Calculated properties

Compound  Space group  Functional  Result
MgV4InN2  P-6m2  r²SCAN  unit cell volume (8 atoms) 103.3 Å³
Ta10MoWCo8 intermetallic  I4/mmm  GGA-PBEsol  unit cell volume (40 atoms) 573.4 Å³
Co3Fe  Pm-3m  GGA-PBE  unit cell volume 44.44 Å³; number of atoms in the cell 4; volume per atom 11.11 Å³
palladium gallium oxide Pd5Ga2O8  C2/m  r²SCAN  unit cell volume 704.4 Å³; number of atoms in the cell 60
antiperovskite Ni3InN  -  PBE+rVV10L  unit cell volume 57.64 Å³; number of atoms in the cell 5; volume per atom 11.53 Å³
Fr3Au4 intermetallic  Cmcm  r²SCAN  unit cell volume 985.3 Å³; number of atoms in the cell 28
ZrTi2MoZn2  Cmmm  GGA-PBEsol  unit cell volume 193.6 Å³; number of formula units Z 2
magnesium hafnium carbide MgHf2C  R3m  r²SCAN+rVV10  unit cell volume (hexagonal axes, Z = 3) 217.0 Å³
HfV3Co4Si4  Pm  GGA-PBEsol  unit cell volume (12 atoms) 147.2 Å³
BaSrTi2O6  Fm-3m  CHGNet 0.3.0 (machine-learned potential)  unit cell volume 508.1 Å³; number of atoms in the cell 40
Cs5As2Cl2  Cmce  r²SCAN+rVV10  unit cell volume 1446 Å³; number of formula units Z 4; volume per atom 40.17 Å³
MgZn3Se3Te  Amm2  r²SCAN  unit cell volume 400.6 Å³; number of atoms in the cell 16
NdOs2 intermetallic  P63/mmc  r²SCAN  unit cell volume 224.8 Å³; number of formula units Z 4
CSi7  P-4m2  r²SCAN  unit cell volume 138.8 Å³; number of atoms in the cell 8
MgAu2Sn intermetallic  Fm-3m  r²SCAN  unit cell volume (Z = 4) 310.0 Å³
TlGaCl3F3  P1  r²SCAN  unit cell volume 152.8 Å³; number of formula units Z 1
Ba4N2FBr  R-3m  LDA  unit cell volume (hexagonal axes, 24 atoms) 581.3 Å³; volume per atom 24.22 Å³
Si3C2Ge  Cm  PBE+D3  unit cell volume 315.1 Å³; number of formula units Z 4
YZrZn2 intermetallic  P4/mmm  MACE-MPA-0 (machine-learned potential)  unit cell volume (4 atoms) 81.66 Å³
Ge3Si6C  R3m  GFN1-xTB (tight binding)  unit cell volume (hexagonal axes, 30 atoms) 610.3 Å³; volume per atom 20.34 Å³
Ru2FeSn intermetallic  Fm-3m  r²SCAN  unit cell volume (Z = 4) 236.5 Å³; volume per atom 14.78 Å³
Rb3Sr intermetallic  Pm-3m  SCAN  unit cell volume 323.5 Å³; number of formula units Z 1
rubidium thallium tantalum selenide RbTl2TaSe4  I-42m  GAM  unit cell volume 585.1 Å³; number of atoms in the cell 16
silver antimonide AgSb2  P-3m1  r²SCAN+rVV10  unit cell volume 75.54 Å³; number of atoms in the cell 3
cesium cerium sulfide Cs2CeS3  Cmc21  r²SCAN+rVV10  unit cell volume 885.6 Å³; number of atoms in the cell 24
copper scandium tin selenide CuScSnSe3  Cmcm  r²SCAN  unit cell volume (24 atoms) 526.8 Å³
Na2PtC2  P-3m1  GGA-PBE  unit cell volume (5 atoms) 93.88 Å³
zirconium vanadium gold nitride Zr2VAuN  P4/mmm  r²SCAN  unit cell volume (5 atoms) 79.31 Å³
Ga4Al4P3As5  Pm  GGA-PBEsol  unit cell volume 348.4 Å³; number of formula units Z 1; volume per atom 21.78 Å³
Th3Pd4 intermetallic  R-3  r²SCAN+rVV10  unit cell volume (hexagonal axes, 42 atoms) 941.6 Å³
Pt2In intermetallic  P63/mmc  GGA-PBEsol  unit cell volume 99.76 Å³; number of formula units Z 2
ZnPbPAs  R3m  rSCAN  unit cell volume (hexagonal axes) 303.1 Å³; number of formula units Z 3